Cu2ZnSiS3Te [No. 8] / r2SCAN / conventional cell volume (16 atoms): 317.3 Å³ / volume per atom: 19.83 Å³
CaLaCu2Pb2 [No. 164] / HISS / conventional cell volume: 149.1 Å³ / number of formula units Z: 1
mercury thioindate thiospinel / r2SCAN / conventional cell volume: 1309 Å³ / number of atoms in the cell: 56 / volume per atom: 23.38 Å³
Ir6TaGeSi [No. 174] / PW91 / conventional cell volume (Z = 1): 133.9 Å³
Ti2InGe [No. 194] / PBEsol / conventional cell volume (Z = 2): 150.7 Å³ / volume per atom: 18.84 Å³
L12 ScPd3 / PBE / conventional cell volume: 64.39 Å³ / number of formula units Z: 1 / volume per atom: 16.10 Å³
La4SnSe2S [I4/mmm] / HSE06 / conventional cell volume: 469.2 Å³ / number of atoms in the cell: 16
CoPdZrSi2 [No. 22] / HSE06 / conventional cell volume: 861.1 Å³ / number of atoms in the cell: 60